Computed values

We ran LDA on cubic MoSi (Pm3̄m) and found that its volume of the unit cell (Z = 1) is 27.10 Å³ and its volume per atom is 13.55 Å³.
When cubic KSrHfBiO₆ (F4̄3m) is calculated with GGA-PBEsol, the volume of the unit cell is 564.6 Å³, the number of atoms in the cell is 40 and the volume per atom is 14.11 Å³.
When rhombohedral SrRhBr₆ (R3̄m) is calculated with GGA-PBEsol, the volume of the unit cell (hexagonal axes, 24 atoms) is 784.1 Å³.
We ran r²SCAN on monoclinic PuHfF₇ (P2₁) and found that its volume of the unit cell is 301.1 Å³ and its number of atoms in the cell is 18.
When GeSc2Se2Te2 (I-4m2) is calculated with GGA-PBE, the volume of the unit cell (14 atoms) is 376.3 Å³ and the volume per atom is 26.88 Å³.
We ran PET-OMAD-S (machine-learned potential) on CsTl2NbSe4 (I-42m) and found that its volume of the unit cell is 522.9 Å³ and its number of atoms in the cell is 16.
When cubic Ni₂BeGa (Fm3̄m) is calculated with r²SCAN, the volume of the unit cell (Z = 4) is 167.4 Å³ and the volume per atom is 10.46 Å³.
We ran HSEsol on tetragonal CdPbSe₂ (P4/mmm) and found that its volume of the unit cell (Z = 1) is 101.1 Å³ and its volume per atom is 25.28 Å³.